Simulation summary

With r2SCAN meta-GGA, we obtain for C2 Hf6 N3 O1 [C2/m, No. 12] an interband part of Im ε(ω) at a photon energy of 3 eV of 2.5 and an interband part of Im ε(ω) at a photon energy of 5 eV of 4.5.
Calculations on CaAu6Sb2 [C2/m] with r2SCAN meta-GGA yield an interband part of Im ε(ω) at a photon energy of 0.5 eV of 38, an interband part of Im ε(ω) at a photon energy of 0.75 eV of 43, an interband part of Im ε(ω) at a photon energy of 1 eV of 46, an interband part of Im ε(ω) at a photon energy of 1.25 eV of 36, an interband part of Im ε(ω) at a photon energy of 1.5 eV of 29 and an interband part of Im ε(ω) at a photon energy of 2 eV of 21.
Calculations on stage-1 cesium graphite with r2SCAN meta-GGA yield an interband part of Im ε(ω) at a photon energy of 0.5 eV of 14, an interband part of Im ε(ω) at a photon energy of 0.75 eV of 9.8, an interband part of Im ε(ω) at a photon energy of 1 eV of 3.0, an interband part of Im ε(ω) at a photon energy of 1.25 eV of 1.5, an interband part of Im ε(ω) at a photon energy of 1.5 eV of 1.1 and an interband part of Im ε(ω) at a photon energy of 2 eV of 0.53.
With r²SCAN+rVV10, we obtain for Cd2 Sb2 Yb1 [P-3m1, No. 164] an interband part of Im ε(ω) at a photon energy of 0.5 eV of 7.7, an interband part of Im ε(ω) at a photon energy of 0.75 eV of 6.5, an interband part of Im ε(ω) at a photon energy of 1 eV of 8.4, an interband part of Im ε(ω) at a photon energy of 1.25 eV of 8.4, an interband part of Im ε(ω) at a photon energy of 1.5 eV of 6.5 and an interband part of Im ε(ω) at a photon energy of 2 eV of 6.1.
Calculations on Hf2 Sc2 Zr1 [R-3m, No. 166] with r2SCAN meta-GGA yield an interband part of Im ε(ω) at a photon energy of 0.5 eV of 80, an interband part of Im ε(ω) at a photon energy of 0.75 eV of 50, an interband part of Im ε(ω) at a photon energy of 1 eV of 39, an interband part of Im ε(ω) at a photon energy of 1.25 eV of 32, an interband part of Im ε(ω) at a photon energy of 1.5 eV of 22 and an interband part of Im ε(ω) at a photon energy of 2 eV of 15.
With r2SCAN meta-GGA, we obtain for Ge4 Ni6 Sr1 [P-6m2, No. 187] an interband part of Im ε(ω) at a photon energy of 0.5 eV of 80, an interband part of Im ε(ω) at a photon energy of 0.75 eV of 60, an interband part of Im ε(ω) at a photon energy of 1 eV of 29, an interband part of Im ε(ω) at a photon energy of 1.25 eV of 21, an interband part of Im ε(ω) at a photon energy of 1.5 eV of 21 and an interband part of Im ε(ω) at a photon energy of 2 eV of 18.
With r2SCAN meta-GGA, we obtain for La2Rh2GeSi [P4mm] an interband part of Im ε(ω) at a photon energy of 3 eV of 14 and an interband part of Im ε(ω) at a photon energy of 5 eV of 8.1.
Calculations on Nb6VCr [I4/mmm] with r2SCAN meta-GGA yield an interband part of Im ε(ω) at a photon energy of 3 eV of 18 and an interband part of Im ε(ω) at a photon energy of 5 eV of 16.
With r2SCAN meta-GGA, we obtain for CaMgIn2 [Pnma] an interband part of Im ε(ω) at a photon energy of 3 eV of 12 and an interband part of Im ε(ω) at a photon energy of 5 eV of 3.3.
Calculations on Mg1 Sb2 Zr1 [Imm2, No. 44] with r²SCAN+rVV10 yield an interband part of Im ε(ω) at a photon energy of 0.5 eV of 21, an interband part of Im ε(ω) at a photon energy of 0.75 eV of 26, an interband part of Im ε(ω) at a photon energy of 1 eV of 22, an interband part of Im ε(ω) at a photon energy of 1.25 eV of 21, an interband part of Im ε(ω) at a photon energy of 1.5 eV of 21 and an interband part of Im ε(ω) at a photon energy of 2 eV of 18.
Calculations on SrCaPd2Zn2 [P-3m1] with r2SCAN meta-GGA yield an interband part of Im ε(ω) at a photon energy of 3 eV of 6.8 and an interband part of Im ε(ω) at a photon energy of 5 eV of 3.0.
Calculations on Au2 Bi1 Sr2 [Immm, No. 71] with r²SCAN+rVV10 yield an interband part of Im ε(ω) at a photon energy of 3 eV of 9.1 and an interband part of Im ε(ω) at a photon energy of 5 eV of 5.2.